Computed values

Formula  Symmetry  Method  Result
VCoRhZn  F-43m  r2SCAN+SOC  local orbital moment on Co for spin quantisation along the c axis 0.046 μ_B; orbital contribution to the Co magnetic moment with spins oriented along the a axis 0.044 μ_B; orbital contribution to the Rh magnetic moment with spins oriented along the a axis 0.006 μ_B
Rb2NiMnS4  Fddd  r2SCAN+SOC  m_orb(Ni) for M ∥ b 0.071 μ_B